First-principles data

Task: estimate the r²SCAN+rVV10 result for tetragonal TaAs(001)/cubic NiAl(110).
Answer: shortest distance across 2.50 Å and contact potential -0.547 eV